Computed values

Within DFT-r2SCAN, Hf<sub>2</sub>BN (No. 166) is found to have a unit-cell volume (hexagonal axes, Z = 6) of 297.4 Å³ and a volume per atom of 12.39 Å³.

Ru3Ge4 (R-3m) was studied in SevenNet-l3i5 (machine-learned potential), where its unit cell volume (hexagonal axes) equals 342.4 Å³ and its number of formula units Z equals 3.

AuPdSb (F-43m) was studied in DFT (LDA), where its unit cell volume equals 247.3 Å³ and its number of formula units Z equals 4.

Li2BaMg2Ge2 (R-3m) was studied in SOGGA, where its volume of the conventional unit cell (hexagonal axes) equals 464.0 Å³ and its number of atoms in the cell equals 21.

CuAgNa2Te2 (P-6m2) was studied in mBEEF, where its unit cell volume (6 atoms) equals 152.0 Å³ and its volume per atom equals 25.33 Å³.

Within DFT-PBEsol, ZrTiO4 (P-4m2) is found to have a volume of the conventional unit cell of 62.39 Å³, a number of atoms in the cell of 6 and a volume per atom of 10.40 Å³.

RuIrCu<sub>2</sub>Al<sub>2</sub> (No. 42) was studied in DFT-PBEsol, where its unit cell volume equals 320.7 Å³, its number of atoms in the cell equals 24 and its volume per atom equals 13.36 Å³.

ordered Hf<sub>0.5</sub>Zr<sub>0.5</sub>N (No. 160) was studied in DFT-PBE, where its volume of the conventional unit cell (hexagonal axes, 12 atoms) equals 181.5 Å³.

Within r2SCAN+rVV10, Lu<sub>2</sub>Te<sub>4</sub>O<sub>11</sub> (No. 15) is found to have a cell volume (68 atoms) of 937.7 Å³ and a volume per atom of 13.79 Å³.

Within DFT (LDA), CSi3 (P-4m2) is found to have a unit cell volume of 57.36 Å³ and a number of atoms in the cell of 4.

MnRu<sub>2</sub>Sn (No. 225) was studied in r2SCAN+rVV10 (remark: not the ground state), where its volume of the conventional unit cell (Z = 4) equals 236.3 Å³.

SrPd<sub>2</sub>As<sub>2</sub> (No. 139) was studied in DFT-PBEsol, where its volume of the conventional unit cell equals 194.4 Å³ and its number of atoms in the cell equals 10.

Within vdW-DF2, HfAg<sub>3</sub>S<sub>4</sub> (No. 215) is found to have a volume of the conventional unit cell of 258.1 Å³, a number of atoms in the cell of 8 and a volume per atom of 32.26 Å³.

Within DFT-PBE, ordered CdSe<sub>0.5</sub>Te<sub>0.5</sub> (No. 156) is found to have a volume of the unit cell of 132.3 Å³ and a number of atoms in the cell of 4.

Mg<sub>5</sub>Co (No. 123) was studied in DFT (LDA), where its cell volume (6 atoms) equals 110.0 Å³ and its volume per atom equals 18.33 Å³.

Within DFT-r2SCAN, ordered Zr<sub>0.75</sub>Ti<sub>0.25</sub>N (No. 221) is found to have a unit cell volume of 92.16 Å³ and a number of atoms in the cell of 8.

Li<sub>7</sub>Cu (No. 47) was studied in DFT-r2SCAN, where its unit cell volume (Z = 1) equals 144.9 Å³.

Within OFR2, LiMgIrSn (No. 216) is found to have a unit-cell volume (Z = 4) of 255.8 Å³.

Within DFT-r2SCAN, LiAgSe (No. 12) is found to have a unit cell volume of 710.6 Å³ and a number of formula units Z of 12.

Within SevenNet-0 (machine-learned potential), zinc-blende InSb (F-43m) is found to have a unit cell volume of 292.1 Å³ and a number of formula units Z of 4.

HgZn16Be15Te32 (I-4m2) was studied in HSEsol, where its conventional cell volume equals 3220 Å³ and its number of atoms in the cell equals 128.

Within DFT-r2SCAN, AlB2-type yttrium diboride is found to have a unit cell volume (Z = 1) of 36.42 Å³.

Ag<sub>3</sub>InHfO<sub>5</sub> (No. 157) was studied in DFT-r2SCAN, where its cell volume equals 898.8 Å³, its number of formula units Z equals 6 and its volume per atom equals 14.98 Å³.

beta-sodium bisulfate was studied in DFT-PBE, where its unit cell volume (Z = 4) equals 349.8 Å³ and its volume per atom equals 12.49 Å³.